Task: estimate the r²SCAN result for TiNbAl6 (P4/mmm).
Answer: mean Bader charge (Ti) 0.90 e, mean Bader charge (Nb) -0.48 e and mean Bader charge (Al) -0.07 e

Q: What does r²SCAN give for potassium closo-dodecaborate (Fm-3)?
A: The mean Bader charge (K) is 0.89 e, the mean Bader charge (B) is 0.50 e and the mean Bader charge (H) is -0.65 e.

Q: What does r²SCAN give for Zn2AgTi (Fm-3m)?
A: The mean Bader charge (Ti) is 1.23 e, the mean Bader charge (Ag) is -0.63 e and the mean Bader charge (Zn) is -0.30 e.

Task: estimate the r²SCAN result for Ir4NiW3 (I4/mmm).
Answer: mean Bader charge (W) 1.02 e, mean Bader charge (Ni) 0.08 e and mean Bader charge (Ir) -0.79 e

Q: What does r²SCAN give for PdBaO3 (P63cm)?
A: The mean Bader charge (Ba) is 1.64 e, the mean Bader charge (Pd) is 1.38 e and the mean Bader charge (O) is -1.01 e.

Task: estimate the r2SCAN+rVV10 result for CuBiBaSe3 (P21/m).
Answer: mean Bader charge (Ba) 1.43 e, mean Bader charge (Bi) 1.22 e, mean Bader charge (Cu) 0.32 e and mean Bader charge (Se) -0.99 e

Task: estimate the r²SCAN result for ordered TiGa0.5Al2.5 (Pbam).
Answer: mean Bader charge (Ti) 0.91 e, mean Bader charge (Ga) -1.21 e and mean Bader charge (Al) -0.12 e

Task: estimate the r²SCAN result for Cu6LaSr2 (P6/mmm).
Answer: mean Bader charge (Sr) 1.33 e, mean Bader charge (La) 1.47 e and mean Bader charge (Cu) -0.69 e

Q: What does r2SCAN+U give for MnCu3Li4O8 (R-3m)?
A: The mean Bader charge (Li) is 0.90 e, the mean Bader charge (Cu) is 1.31 e, the mean Bader charge (Mn) is 2.00 e and the mean Bader charge (O) is -1.19 e.

Q: What does r²SCAN give for VCrIr2 (P4/mmm)?
A: The mean Bader charge (V) is 1.26 e, the mean Bader charge (Cr) is 0.92 e and the mean Bader charge (Ir) is -1.09 e.

Q: What does r²SCAN give for Ti2Rh2In (P4/mbm)?
A: The mean Bader charge (Ti) is 1.44 e, the mean Bader charge (Rh) is -1.43 e and the mean Bader charge (In) is -0.02 e.

Q: What does r²SCAN give for alumotantite (aluminium tantalate)?
A: The mean Bader charge (Al) is 2.60 e, the mean Bader charge (Ta) is 3.08 e and the mean Bader charge (O) is -1.42 e.

Q: What does r²SCAN give for AlGa2BaGe (Imm2)?
A: The mean Bader charge (Ba) is 1.22 e, the mean Bader charge (Ga) is -0.44 e, the mean Bader charge (Al) is 0.94 e and the mean Bader charge (Ge) is -1.27 e.

Task: estimate the r²SCAN result for LiY6Al5 (Cmmm).
Answer: mean Bader charge (Li) 0.82 e, mean Bader charge (Y) 1.31 e and mean Bader charge (Al) -1.74 e

Task: estimate the r2SCAN+rVV10 result for Sr8Sb5Te (I-4).
Answer: mean Bader charge (Sr) 1.38 e, mean Bader charge (Sb) -1.91 e and mean Bader charge (Te) -1.52 e

Task: estimate the r²SCAN result for Ca3RuN3 (P63/m).
Answer: mean Bader charge (Ca) 1.43 e, mean Bader charge (Ru) 0.48 e and mean Bader charge (N) -1.59 e

Q: What does r²SCAN give for Co12CeB6 (R-3m)?
A: The mean Bader charge (Ce) is 1.66 e, the mean Bader charge (Co) is 0.05 e and the mean Bader charge (B) is -0.38 e.

Q: What does r²SCAN give for BiPt9Y2 (P4/mmm)?
A: The mean Bader charge (Y) is 1.81 e, the mean Bader charge (Pt) is -0.52 e and the mean Bader charge (Bi) is 1.06 e.

Task: estimate the r2SCAN+rVV10 result for SrHAt (P4/nmm).
Answer: mean Bader charge (Sr) 1.50 e, mean Bader charge (H) -0.76 e and mean Bader charge (At) -0.75 e

Q: What does r²SCAN give for MgZrRuSn (F-43m)?
A: The mean Bader charge (Mg) is 1.56 e, the mean Bader charge (Zr) is 1.13 e, the mean Bader charge (Ru) is -1.84 e and the mean Bader charge (Sn) is -0.84 e.

Task: estimate the r²SCAN result for Pd2MgAs (Cmcm).
Answer: mean Bader charge (Mg) 1.62 e, mean Bader charge (Pd) -0.67 e and mean Bader charge (As) -0.28 e

Task: estimate the r²SCAN result for AlZn6Ca2 (P-3m1).
Answer: mean Bader charge (Ca) 1.34 e, mean Bader charge (Zn) -0.47 e and mean Bader charge (Al) 0.13 e

Q: What does r2SCAN+rVV10 give for AgCu2GaTe4 (I-42m)?
A: The mean Bader charge (Ag) is 0.11 e, the mean Bader charge (Cu) is 0.22 e, the mean Bader charge (Ga) is 0.64 e and the mean Bader charge (Te) is -0.30 e.

Task: estimate the r²SCAN result for In5Mg5Ba2 (Pmmm).
Answer: mean Bader charge (Ba) 1.16 e, mean Bader charge (Mg) 1.12 e and mean Bader charge (In) -1.59 e